Computed values

intermetallic Co3Pt2PdNi2 (space group Pmmm), uniaxial strain ∥ [001]: -1.2% by PBEsol+DMFT => electronic specific-heat coefficient γ 208.32 mJ/(mol K²)
ZrNb4Mn5 (space group P4/mmm) by PBEsol+DMFT => electronic specific-heat coefficient γ 16.42 mJ/(mol K²)
SrCa4O5 (space group C2/m) by r2SCAN => S_vib(50 K) 7 J/(mol K), S_vib(100 K) 42 J/(mol K), S_vib(200 K) 137 J/(mol K), S_vib(298 K) 215 J/(mol K), S_vib(600 K) 375 J/(mol K), S_vib(1000 K) 500 J/(mol K)
intermetallic Yb3Sn5 (space group Cmcm) by r2SCAN => energy above hull (E_hull) 0.0 meV/atom, atomization energy per atom 3.39 eV per atom, N(E_F) 0.54 per eV per atom, Sommerfeld constant without mass enhancement 10.16 mJ/(mol K²), theoretical density 8.74 g/cm^3, ΔE_f with SOC -0.587 eV per atom
L10 NiCu (space group P4/mmm) by r²SCAN, quasi-harmonic to first order, at constant pressure, with the electrons' part, if any => C_p(300 K) from r2SCAN 49.0 J/(mol K) [observed: Cu0.5Ni0.5 (alloy, Fm-3m): heat capacity = 24 J/(mol K) (nominal 50/50 alloy)]
zinc cobalt manganese nitride (Zn2CoMn9N12) (space group P-3m1) by r²SCAN, harmonic, at constant volume => molar heat capacity at constant volume at 298 K (harmonic, r²SCAN) 480 J/(mol K)
intermetallic Ru2RhNi2Ga5 (space group R-3m), uniaxial strain ∥ [0001]: -1% by PBEsol+DMFT => electronic specific-heat coefficient γ 10.07 mJ/(mol K²)
Pb2HfNbO6 (space group I4mm) by PBEsol+DMFT => electronic specific-heat coefficient γ 23.01 mJ/(mol K²)